First-principles data

Compound, Space group, Functional, Result
Ge5Si11, P1, r2SCAN with spin–orbit coupling, split-off energy Δ_so 0.13 eV; valence-band spin splitting 0.00 meV; CB spin splitting 0.00 meV
mercuric fluoride, Fm-3m, r2SCAN with spin–orbit coupling, split-off energy Δ_so 0.48 eV; valence-band spin splitting 0.00 meV; valence-band spin-splitting coefficient α 0.00 eV Å; CB spin splitting 0.00 meV; coefficient α of the linear-in-k spin splitting in the conduction band 0.00 eV Å
CaMgSe2, P4/mmm, r2SCAN with spin–orbit coupling, split-off energy Δ_so 0.40 eV; valence-band spin splitting 0.00 meV; valence-band spin-splitting coefficient α 0.00 eV Å; CB spin splitting 0.00 meV; coefficient α of the linear-in-k spin splitting in the conduction band 0.00 eV Å
ordered Hg0.75Zn0.25S, P-43m, r2SCAN with spin–orbit coupling, split-off energy Δ_so 0.045 eV; valence-band spin splitting 0.00 meV; CB spin splitting 0.00 meV
K2USnO6, Fm-3m, r2SCAN with spin–orbit coupling, split-off energy Δ_so 0.018 eV; valence-band spin splitting 0.00 meV; valence-band spin-splitting coefficient α 0.00 eV Å; CB spin splitting 0.00 meV; coefficient α of the linear-in-k spin splitting in the conduction band 0.00 eV Å